{"compound": "Y2TeS2", "space_group": "No. 71", "method": "r2SCAN+rVV10", "bulk modulus divided by modulus of rigidity": 2.09, "longitudinal acoustic velocity [km/s]": 4.56, "shear-wave speed c_s [km/s]": 2.46, "mean sound velocity v_m [km/s]": 2.75, "Debye temperature T_D [K]": 264, "lower limit of lattice thermal conductivity [W m-1 K-1]": 0.55}
{"compound": "NiPt8", "space_group": "No. 139", "method": "DFT (r2SCAN)", "average QTAIM charge of Ni [e]": 0.59, "average QTAIM charge of Pt [e]": -0.07}
{"compound": "Tl3V2Cl9", "space_group": "No. 8", "method": "r2SCAN+U+rVV10", "NN V–Cl separation [Å]": 2.30, "NN Tl–Cl separation [Å]": 3.27}
{"compound": "Zr5Pt", "space_group": "No. 65", "method": "DFT (r2SCAN)", "plasma frequency [eV]": 3.61, "√⟨v_F²⟩ [×10⁵ m/s]": 3.54, "ρ_0λ product [×10⁻¹⁶ Ω m²]": 14.8, "smallest principal plasma frequency [eV]": 2.79, "largest principal plasma frequency [eV]": 4.14, "ρ_0λ along the best axis [×10⁻¹⁶ Ω m²]": 11.2}